Computed values

formula  space group  functional  result
AlIr2Ti  I4/mmm  hybrid DFT (HSE06)  volume of the conventional unit cell 112.8 Å³; number of atoms in the cell 8
V7Pd  I4/mmm  DFT (r2SCAN)  cell volume (16 atoms) 213.6 Å³
Li3Ni4O8  C2/m  r²SCAN+U  unit-cell volume 265.2 Å³; number of atoms in the cell 30; volume per atom 8.840 Å³
Ba2OS  R-3m  WC  volume of the conventional unit cell (hexagonal axes) 309.0 Å³; number of atoms in the cell 12
In2TeN  Imma  DFT-PBE  volume of the conventional unit cell 494.4 Å³; number of atoms in the cell 16
Sr3K2I8  C2/m  r²SCAN+rVV10  cell volume 1261 Å³; number of atoms in the cell 26; volume per atom 48.50 Å³
Bi2Fe4O9  Pbam  DFT-PBEsol  unit cell volume 395.1 Å³; number of formula units Z 2
Ga3Zr5  P63/mcm  DFT (r2SCAN)  volume of the unit cell (Z = 2) 327.0 Å³
PtRhFe2  I4/mmm  DFT (r2SCAN)  unit cell volume 108.2 Å³; number of atoms in the cell 8
In2Ni3AgZr2  P-4m2  SOGGA11  volume of the unit cell (8 atoms) 140.0 Å³
BiAgGe2P4  I-4  PET-OMat-S (machine-learned potential)  unit-cell volume (Z = 2) 382.8 Å³
W3V2  C2/m  PET-OMat-S (machine-learned potential)  unit cell volume 151.0 Å³; number of formula units Z 2
ZrHfGe2O8  I-4  MACE-MPA-0 (machine-learned potential)  cell volume 257.2 Å³; number of formula units Z 2
defect chalcopyrite Al2CdS4  I-4  DFT (r2SCAN)  cell volume V (14 atoms) 318.4 Å³; volume per atom 22.74 Å³
Cs2S  P63/mmc  MACE-MPA-0 (machine-learned potential)  conventional cell volume 237.6 Å³; number of atoms in the cell 6; volume per atom 39.60 Å³
Hf2MgC  R-3m  SevenNet-0 (machine-learned potential)  cell volume V (hexagonal axes) 223.0 Å³; number of formula units Z 3; volume per atom 18.58 Å³
MnCr2GeN  Pmm2  DFT (r2SCAN)  unit cell volume 63.85 Å³; number of atoms in the cell 5
CdIn2S4  Fd-3m  RPBE  conventional cell volume 1382 Å³; number of atoms in the cell 56
LiHfNO  Pmmn  DFT-PBEsol  cell volume (8 atoms) 84.47 Å³
SiC  P3m1  DFT (LDA)  cell volume V (6 atoms) 63.23 Å³
CrYLi3N3  R-3  DFT (r2SCAN)  unit cell volume (hexagonal axes) 507.8 Å³; number of atoms in the cell 48
CaSrTi2O6  P4mm  DFT-PBE  unit cell volume 121.8 Å³; number of atoms in the cell 10
BaNi3V2O10H2  R-3m  r²SCAN+U  cell volume (hexagonal axes) 625.9 Å³; number of atoms in the cell 54; volume per atom 11.59 Å³
Hf21TlC14Sb13N  R3  DFT (r2SCAN)  unit cell volume (hexagonal axes) 3111 Å³; number of formula units Z 3
Li2Ni3Si  R-3m  mBEEF  unit-cell volume (hexagonal axes) 214.7 Å³; number of atoms in the cell 18
TaBaLiSe4  P2/m  r²SCANh  unit-cell volume (Z = 1) 197.2 Å³
Ba4SiAs4  P-43n  r²SCAN+rVV10  unit-cell volume (72 atoms) 2366 Å³; volume per atom 32.86 Å³
TiO2-II  Pbcn  DFT-PBE  volume of the unit cell 125.7 Å³; number of formula units Z 4; volume per atom 10.47 Å³
CoWB  Pnma  DFT (r2SCAN)  cell volume (12 atoms) 120.8 Å³
Bi2Mg2Ba  P-3m1  DFT-PBEsol  cell volume (Z = 1) 166.5 Å³; volume per atom 33.30 Å³
CoMnSi  Pnma  DFT (r2SCAN)  volume of the unit cell 144.0 Å³; number of formula units Z 4
CN  Pnnm  MACE-MPA-0 (machine-learned potential)  unit cell volume (Z = 4) 50.27 Å³